First-principles data

Calculations on Mn3Rh3Se8 (R-3m) with DFT-r2SCAN yield a 3d-projected electron count per Mn site in the occupied bands of 5.3, a normalized first moment of the occupied Mn 3d projected density of states about EF of -3.51 eV, a 4d-projected electron count per Rh site in the occupied bands of 8.0, a normalized first moment of the occupied Rh 4d projected density of states about EF of -2.85 eV, a 4p-projected electron count per Se site in the occupied bands of 4.6 and a normalized first moment of the occupied Se 4p projected density of states about EF of -3.73 eV. With DFT-r2SCAN, we obtain for Li4B9S9 (P-1, triclinic) a 2p-projected electron count per B site in the occupied bands of 2.3, a 3p-projected electron count per S site in the occupied bands of 4.5 and a sulfur 3p band centre (filled states only, valence band top at zero) of -2.60 eV. Calculations on Ir2Ac4S (R-3m, rhombohedral) with r²SCAN+rVV10 yield a 6d-projected electron count per Ac site in the occupied bands of 2.0, a normalized first moment of the occupied Ac 6d projected density of states about EF of -2.60 eV, a 5f-projected electron count per Ac site in the occupied bands of 0.3, a normalized first moment of the occupied Ac 5f projected density of states about EF of -2.38 eV, a 5d-projected electron count per Ir site in the occupied bands of 8.0 and a normalized first moment of the occupied Ir 5d projected density of states about EF of -2.45 eV. With DFT-r2SCAN, we obtain for Hf4ZrMnSb2 (I4/mcm) a 5d-projected electron count per Hf site in the occupied bands of 3.1, a normalized first moment of the occupied Hf 5d projected density of states about EF of -2.01 eV, a 4d-projected electron count per Zr site in the occupied bands of 3.4, a normalized first moment of the occupied Zr 4d projected density of states about EF of -1.83 eV, a 3d-projected electron count per Mn site in the occupied bands of 5.7 and a normalized first moment of the occupied Mn 3d projected density of states about EF of -2.32 eV. With DFT-r2SCAN, we obtain for SnZnF4 (C2/c, monoclinic) a 3d-projected electron count per Zn site in the occupied bands of 10, a zinc 3d band centre (filled states only, valence band top at zero) of -4.15 eV, a 5s-projected electron count per Sn site in the occupied bands of 1.8, a tin 5s band centre (filled states only, valence band top at zero) of -3.29 eV, a 5p-projected electron count per Sn site in the occupied bands of 0.7 and a tin 5p band centre (filled states only, valence band top at zero) of -3.81 eV. With DFT-r2SCAN, we obtain for Pt2La (P6/mmm, hexagonal) a 5d-projected electron count per La site in the occupied bands of 1.9, a normalized first moment of the occupied La 5d projected density of states about EF of -3.43 eV, a 4f-projected electron count per La site in the occupied bands of 0.2, a normalized first moment of the occupied La 4f projected density of states about EF of -2.62 eV, a 5d-projected electron count per Pt site in the occupied bands of 9.0 and a normalized first moment of the occupied Pt 5d projected density of states about EF of -3.48 eV. Calculations on TaAg3Te4 (P-43m, cubic) with r²SCAN+rVV10 yield a 4d-projected electron count per Ag site in the occupied bands of 9.8, a silver 4d band centre (filled states only, valence band top at zero) of -4.41 eV, a 5d-projected electron count per Ta site in the occupied bands of 4.0, a tantalum 5d band centre (filled states only, valence band top at zero) of -2.50 eV, a 5s-projected electron count per Te site in the occupied bands of 1.8 and a tellurium 5s band centre (filled states only, valence band top at zero) of -11.23 eV. With DFT-r2SCAN, we obtain for Zr2HfMg (R3m, rhombohedral) a 5d-projected electron count per Hf site in the occupied bands of 3.0, a normalized first moment of the occupied Hf 5d projected density of states about EF of -1.56 eV, a 4d-projected electron count per Zr site in the occupied bands of 3.2 and a normalized first moment of the occupied Zr 4d projected density of states about EF of -1.37 eV. Calculations on CrFeNi2 (I-4m2) with DFT-r2SCAN yield a 3d-projected electron count per Cr site in the occupied bands of 5.1, a normalized first moment of the occupied Cr 3d projected density of states about EF of -2.49 eV, a 3d-projected electron count per Fe site in the occupied bands of 6.6, a normalized first moment of the occupied Fe 3d projected density of states about EF of -3.45 eV, a 3d-projected electron count per Ni site in the occupied bands of 8.8 and a normalized first moment of the occupied Ni 3d projected density of states about EF of -2.14 eV. Calculations on CuPd14Sb (Amm2, orthorhombic) with DFT-r2SCAN yield a 5p-projected electron count per Sb site in the occupied bands of 3.1 and a normalized first moment of the occupied Sb 5p projected density of states about EF of -5.03 eV. Calculations on FePdPtAu (P4mm) with DFT-r2SCAN yield a 3d-projected electron count per Fe site in the occupied bands of 6.4, a normalized first moment of the occupied Fe 3d projected density of states about EF of -3.92 eV, a 4d-projected electron count per Pd site in the occupied bands of 9.4, a normalized first moment of the occupied Pd 4d projected density of states about EF of -2.95 eV, a 5d-projected electron count per Pt site in the occupied bands of 9.1 and a normalized first moment of the occupied Pt 5d projected density of states about EF of -3.36 eV. Calculations on C12H12IN3O (P-1) with r²SCAN+rVV10 yield a 2p-projected electron count per C site in the occupied bands of 2.8, a carbon 2p band centre (filled states only, valence band top at zero) of -5.08 eV, a 1s-projected electron count per H site in the occupied bands of 0.7, a hydrogen 1s band centre (filled states only, valence band top at zero) of -6.14 eV, a 2p-projected electron count per O site in the occupied bands of 4.6 and an oxygen 2p band centre (filled states only, valence band top at zero) of -3.91 eV. With DFT-r2SCAN, we obtain for ThBrF3 (Pnma, orthorhombic) a 2p-projected electron count per F site in the occupied bands of 5.4 and a fluorine 2p band centre (filled states only, valence band top at zero) of -4.44 eV. Calculations on Ga2InNaCl8 (P-3, trigonal) with r²SCAN+rVV10 yield a 3p-projected electron count per Cl site in the occupied bands of 5.4 and a chlorine 3p band centre (filled states only, valence band top at zero) of -1.64 eV. Calculations on GaPt7Ca2Si3 (I-4m2, tetragonal) with DFT-r2SCAN yield a 5d-projected electron count per Pt site in the occupied bands of 9.1, a normalized first moment of the occupied Pt 5d projected density of states about EF of -3.82 eV, a 4s-projected electron count per Ga site in the occupied bands of 1.3, a normalized first moment of the occupied Ga 4s projected density of states about EF of -6.85 eV, a 4p-projected electron count per Ga site in the occupied bands of 2.2 and a normalized first moment of the occupied Ga 4p projected density of states about EF of -4.71 eV. With r²SCAN+rVV10, we obtain for NbI5Br (Cm, monoclinic) a 4d-projected electron count per Nb site in the occupied bands of 3.9, a 5p-projected electron count per I site in the occupied bands of 5.1, a normalized first moment of the occupied I 5p projected density of states about EF of -2.30 eV, a 4p-projected electron count per Br site in the occupied bands of 5.2 and a normalized first moment of the occupied Br 4p projected density of states about EF of -3.42 eV. With r²SCAN+rVV10, we obtain for C30H24CoN4O8 (P-1, triclinic) a 2p-projected electron count per C site in the occupied bands of 2.5, a carbon 2p band centre (filled states only, valence band top at zero) of -5.81 eV, a 2p-projected electron count per O site in the occupied bands of 4.8 and an oxygen 2p band centre (filled states only, valence band top at zero) of -4.60 eV. Calculations on Sc2IrGe2 (C2/m) with DFT-r2SCAN yield a 3d-projected electron count per Sc site in the occupied bands of 1.8, a normalized first moment of the occupied Sc 3d projected density of states about EF of -2.22 eV, a 5d-projected electron count per Ir site in the occupied bands of 8.1, a normalized first moment of the occupied Ir 5d projected density of states about EF of -3.15 eV, a 4s-projected electron count per Ge site in the occupied bands of 1.4 and a normalized first moment of the occupied Ge 4s projected density of states about EF of -9.30 eV. Calculations on Ba5Te4I (Immm, orthorhombic) with r²SCAN+rVV10 yield a 5p-projected electron count per Ba site in the occupied bands of 6.0, a normalized first moment of the occupied Ba 5p projected density of states about EF of -14.90 eV, a 5s-projected electron count per Te site in the occupied bands of 1.8, a normalized first moment of the occupied Te 5s projected density of states about EF of -11.63 eV, a 5p-projected electron count per Te site in the occupied bands of 5.4 and a normalized first moment of the occupied Te 5p projected density of states about EF of -3.33 eV. With DFT-r2SCAN, we obtain for AlAu3Pd6 (P2_1/m, monoclinic) a 4d-projected electron count per Pd site in the occupied bands of 9.4, a normalized first moment of the occupied Pd 4d projected density of states about EF of -2.47 eV, a 5d-projected electron count per Au site in the occupied bands of 9.7, a normalized first moment of the occupied Au 5d projected density of states about EF of -4.01 eV, a 3p-projected electron count per Al site in the occupied bands of 1.9 and a normalized first moment of the occupied Al 3p projected density of states about EF of -4.02 eV. Calculations on CrBi6O12 (R-3, rhombohedral) with DFT-r2SCAN yield a 6s-projected electron count per Bi site in the occupied bands of 1.7, a bismuth 6s band centre (filled states only, valence band top at zero) of -8.39 eV, a 6p-projected electron count per Bi site in the occupied bands of 1.3, a bismuth 6p band centre (filled states only, valence band top at zero) of -3.97 eV, a 3d-projected electron count per Cr site in the occupied bands of 3.9 and a chromium 3d band centre (filled states only, valence band top at zero) of -3.96 eV. With r²SCAN+U, we obtain for CoPdP2O7 (C2) a 3d-projected electron count per Co site in the occupied bands of 7.1, a cobalt 3d band centre (filled states only, valence band top at zero) of -2.89 eV, a 4d-projected electron count per Pd site in the occupied bands of 8.6, a palladium 4d band centre (filled states only, valence band top at zero) of -1.35 eV, a 3p-projected electron count per P site in the occupied bands of 1.1 and a phosphorus 3p band centre (filled states only, valence band top at zero) of -6.79 eV. Calculations on RhMo2Nb3 (P4/mmm, tetragonal) with DFT-r2SCAN yield a 4d-projected electron count per Nb site in the occupied bands of 4.1, a normalized first moment of the occupied Nb 4d projected density of states about EF of -2.53 eV, a 4d-projected electron count per Mo site in the occupied bands of 5.3, a normalized first moment of the occupied Mo 4d projected density of states about EF of -2.18 eV, a 4d-projected electron count per Rh site in the occupied bands of 8.2 and a normalized first moment of the occupied Rh 4d projected density of states about EF of -3.30 eV. With DFT-r2SCAN, we obtain for HgPd5P (P4/mmm, tetragonal) a 4d-projected electron count per Pd site in the occupied bands of 9.3, a normalized first moment of the occupied Pd 4d projected density of states about EF of -2.71 eV, a 5d-projected electron count per Hg site in the occupied bands of 9.9, a normalized first moment of the occupied Hg 5d projected density of states about EF of -7.25 eV, a 3p-projected electron count per P site in the occupied bands of 3.4 and a normalized first moment of the occupied P 3p projected density of states about EF of -5.26 eV. With DFT-r2SCAN, we obtain for MnRhPtIn (I-4m2) a 3d-projected electron count per Mn site in the occupied bands of 5.4, a normalized first moment of the occupied Mn 3d projected density of states about EF of -3.31 eV, a 4d-projected electron count per Rh site in the occupied bands of 8.5, a normalized first moment of the occupied Rh 4d projected density of states about EF of -2.34 eV, a 5d-projected electron count per Pt site in the occupied bands of 9.1 and a normalized first moment of the occupied Pt 5d projected density of states about EF of -3.68 eV. Calculations on AlCuHf (Imm2, orthorhombic) with DFT-r2SCAN yield a 5d-projected electron count per Hf site in the occupied bands of 3.2, a normalized first moment of the occupied Hf 5d projected density of states about EF of -2.11 eV, a 3d-projected electron count per Cu site in the occupied bands of 9.6, a normalized first moment of the occupied Cu 3d projected density of states about EF of -3.47 eV, a 3p-projected electron count per Al site in the occupied bands of 2.6 and a normalized first moment of the occupied Al 3p projected density of states about EF of -2.74 eV. Calculations on Ir6FeCr (P-6m2, hexagonal) with DFT-r2SCAN yield a 3d-projected electron count per Cr site in the occupied bands of 5.0, a normalized first moment of the occupied Cr 3d projected density of states about EF of -2.57 eV, a 3d-projected electron count per Fe site in the occupied bands of 6.5, a normalized first moment of the occupied Fe 3d projected density of states about EF of -3.59 eV, a 5d-projected electron count per Ir site in the occupied bands of 7.9 and a normalized first moment of the occupied Ir 5d projected density of states about EF of -3.86 eV. Calculations on Ga2Rh3La5 (I2_13, cubic) with DFT-r2SCAN yield a 4s-projected electron count per Ga site in the occupied bands of 1.2, a normalized first moment of the occupied Ga 4s projected density of states about EF of -6.45 eV, a 4p-projected electron count per Ga site in the occupied bands of 2.1 and a normalized first moment of the occupied Ga 4p projected density of states about EF of -2.12 eV. With r²SCAN+rVV10, we obtain for rock salt holmium monotelluride (Fm-3m, cubic) a 5d-projected electron count per Ho site in the occupied bands of 2.3, a 5s-projected electron count per Te site in the occupied bands of 1.6, a normalized first moment of the occupied Te 5s projected density of states about EF of -13.14 eV, a 5p-projected electron count per Te site in the occupied bands of 4.4 and a normalized first moment of the occupied Te 5p projected density of states about EF of -4.84 eV. With r²SCAN+rVV10, we obtain for Tl2AgBr2Cl2 (Pmm2) a 6s-projected electron count per Tl site in the occupied bands of 2.0, a thallium 6s band centre (filled states only, valence band top at zero) of -3.47 eV, a 6p-projected electron count per Tl site in the occupied bands of 0.8, a 4d-projected electron count per Ag site in the occupied bands of 9.6, a silver 4d band centre (filled states only, valence band top at zero) of -3.91 eV and a 4p-projected electron count per Br site in the occupied bands of 5.3. Calculations on In3Mg2Sr (P6_3/mmc, hexagonal) with DFT-r2SCAN yield a 5s-projected electron count per In site in the occupied bands of 1.5, a normalized first moment of the occupied In 5s projected density of states about EF of -5.23 eV, a 5p-projected electron count per In site in the occupied bands of 2.7 and a normalized first moment of the occupied In 5p projected density of states about EF of -2.29 eV. With DFT-r2SCAN, we obtain for PbYbCuSe3 (Cmcm) a 6s-projected electron count per Pb site in the occupied bands of 1.9, a normalized first moment of the occupied Pb 6s projected density of states about EF of -7.54 eV, a 6p-projected electron count per Pb site in the occupied bands of 1.4, a 5d-projected electron count per Yb site in the occupied bands of 2.0, a 4f-projected electron count per Yb site in the occupied bands of 13.4 and a normalized first moment of the occupied Yb 4f projected density of states about EF of -1.22 eV.